[r²SCAN+U] Tl2Mn2O7 (Fd-3m): effective density of states for holes at room temperature = 2.4e+20 cm^-3, energy separation to the next valence band of the same spin = 0.00 eV, energy separation between the spin-up and spin-down valence-band maxima = 0.18 eV
[r²SCAN+U] Cu1 F6 Ni1 Zn1 (#102): zz component of the Cu electric-field-gradient tensor in its principal axis system = 30.8 ×10²¹ V/m², (Vxx − Vyy)/Vzz at the Cu site = 0.21, magnitude of CQ(Cu) = 164 MHz, highest NQR transition frequency for Cu = 82.6 MHz, zz component of the Zn electric-field-gradient tensor in its principal axis system = -3.26 ×10²¹ V/m², (Vxx − Vyy)/Vzz at the Zn site = 0.85
[r²SCAN+rVV10] Rb3CeP2Se8 (P21/c): ΔE_hull = 0.0 meV atom⁻¹, E_coh = 3.62 eV atom⁻¹, volumetric mass density = 4.19 g/cm^3
[r²SCAN+rVV10 shifted to the HSE06 gap] Ce2 Cs2 Se6 Zr1 (#12): calculated blueshift of the absorption onset from the bandgap = 0.32 eV, direct absorption onset at α = 10 μm⁻¹ = 4.63 eV, linear absorption coefficient (direct transitions, 589 nm) = 0.00 per μm, ideal solar cell efficiency for a 0.5 μm thick absorber with direct absorption only = 4.4 %
[r²SCAN+rVV10] Cl3 Hg1 Li1 (#36): zz component of the Li electric-field-gradient tensor in its principal axis system = 0.092 ×10²¹ V/m², magnitude of CQ(Li) = 0.089 MHz, highest NQR transition frequency for Li = 0.045 MHz
[HSE06] (1 0 0) Au1 Rh2 Y2 surface (#127), film 7.1 angstroms in thickness (remark: doubtful: it includes the strain energy of another functional's geometry): specific surface energy = 1.5 J/m^2
[r²SCAN] Ba1 Ge3 O10 Sc2 (#11): conduction-band effective mass = 0.58 m₀
[r²SCAN+rVV10] Tl3Ce3VSe8 (R-3m): volume = 31 A^3/atom
[HSE06] barium chlorapatite (Ba₅(PO₄)₃Cl): calculated minimum direct band gap = 6.90 eV, calculated band gap including spin-orbit coupling = 6.84 eV
[r²SCAN] Sn1 Sr2 Zn3 (#69): CIE L* = 80, a* value = 0.00, b* = 26, CIELAB chroma C* = 26
[r²SCAN] Ag1 Bi1 Mo2 O8 (#82): ΔHf = -1.8 eV atom⁻¹
[r²SCAN shifted to the HSE06 gap] As2 Ca1 O8 Rb3 (#12): long-wavelength refractive index = 1.75, electronic contribution to the dielectric constant = 3.08, index of refraction at 589 nm = 1.91, birefringence in the long-wavelength limit = 0.314, birefringence at a wavelength of 589 nm = 0.653, direct absorption onset at α = 1 μm⁻¹ = 2.57 eV